DFT results

LiNdBi in Pnma / r2SCAN+rVV10 (remark: 4f moments left out; the magnetic order is undecided) / largest atomic magnetic moment 0.19 Bohr magnetons / magnetic polarization J 0.00 T / modulus of the electron spin polarization P(EF) 0.00 % / energetic preference for ferromagnetism over the lowest-lying alternative ordering -3 meV per magnetic atom
monoclinic LiCrPO4 in P21/m, No. 11 / r2SCAN+U / largest atomic magnetic moment 3.11 Bohr magnetons / magnetic polarization J 0.00 T / energetic preference for ferromagnetism over the lowest-lying alternative ordering -57 meV per magnetic atom
Ni6AlSi in P4/mmm / OFR2 / largest atomic magnetic moment 0.22 Bohr magnetons / magnetic polarization J 0.15 T / modulus of the electron spin polarization P(EF) 70 % / energetic preference for ferromagnetism over the lowest-lying alternative ordering 5 meV per magnetic atom
orthorhombic AgBiRuO4 in Pnma, No. 62 / r2SCAN+rVV10 / largest atomic magnetic moment 1.08 Bohr magnetons / magnetic polarization J 0.00 T / energetic preference for ferromagnetism over the lowest-lying alternative ordering -28 meV per magnetic atom